* tetragonal MgMn4Pd15 in P4/mmm, tetragonal: r2SCAN meta-GGA free-carrier plasma frequency 4.17 eV, root-mean-square Fermi velocity 3.40 ×10⁵ m/s, product of electrical resistivity ρ and carrier mean free path λ 12.1 ×10⁻¹⁶ Ω m², ωp,min 3.30 eV, maximum Drude plasma frequency 4.55 eV, resistivity × MFP along the best axis 10.3 ×10⁻¹⁶ Ω m²
* trigonal V4Au2CN in P-3m1, trigonal: r2SCAN meta-GGA free-carrier plasma frequency 3.57 eV, root-mean-square Fermi velocity 3.17 ×10⁵ m/s, product of electrical resistivity ρ and carrier mean free path λ 13.3 ×10⁻¹⁶ Ω m², ωp,min 3.14 eV, maximum Drude plasma frequency 3.76 eV, resistivity × MFP along the best axis 11.2 ×10⁻¹⁶ Ω m²